{"compound": "ZrMo₂O₅", "space_group": "P1̄", "method": "r2SCAN", "conventional cell volume (64 atoms) [Å³]": 758.4}